DFT results

formula	space group	method	result
Pt$_7$Ni$_5$	Pm	r²SCAN	saturation magnetic polarisation J$_s$ 0.48 T; spin polarization at E$_F$ -38 %
PaScTl$_2$Se$_4$	P2/m	r²SCAN+rVV10	saturation magnetic polarisation J$_s$ 0.10 T; spin polarization at E$_F$ 86 %
Zn$_2$RuY$_8$	C2/m	r²SCAN	saturation magnetic polarisation J$_s$ 0.035 T; spin polarization at E$_F$ 0.0 %
NbNi9In2	P4/mmm	r²SCAN	saturation magnetic polarisation J$_s$ 0.053 T; spin polarization at E$_F$ -72 %
AlNiMn$_2$	F$\bar{4}$3m	r²SCAN	saturation magnetic polarisation J$_s$ 0.14 T; spin polarization at E$_F$ -10 %
AlFe$_4$Y	F$\bar{4}$3m	r²SCAN	saturation magnetic polarisation J$_s$ 1.21 T; spin polarization at E$_F$ -49 %
IrNiNaF$_6$	P$\bar{3}$1c	r²SCAN+U	saturation magnetic polarisation J$_s$ 0.20 T
ZnV$_7$	R$\bar{3}$m	r²SCAN	saturation magnetic polarisation J$_s$ 0.051 T; spin polarization at E$_F$ -1 %
MnTl$_2$Br$_5$	Cm	r²SCAN+U+rVV10	saturation magnetic polarisation J$_s$ 0.18 T
PuCoBaS$_3$	Cmcm	r²SCAN	saturation magnetic polarisation J$_s$ 0.24 T; spin polarization at E$_F$ 100 %
Cu$_2$Fe$_3$NbP$_6$O$_{24}$	P1	r²SCAN+U	saturation magnetic polarisation J$_s$ 0.13 T
NaGeVSe$_3$	P2$_1$/m	r²SCAN+rVV10	saturation magnetic polarisation J$_s$ 0.17 T
Ga$_3$CoSr	P6$_3$/mmc	r²SCAN	saturation magnetic polarisation J$_s$ 0.007 T; spin polarization at E$_F$ 39 %
Ta$_2$CaF$_{11}$	Ibam	r²SCAN	saturation magnetic polarisation J$_s$ 0.059 T; spin polarization at E$_F$ 100 %
Pt$_6$NiBa$_2$P	R$\bar{3}$m	r²SCAN	saturation magnetic polarisation J$_s$ 0.057 T; spin polarization at E$_F$ -25 %
GaCoFe	P$\bar{3}$m1	r²SCAN	saturation magnetic polarisation J$_s$ 1.27 T; spin polarization at E$_F$ -21 %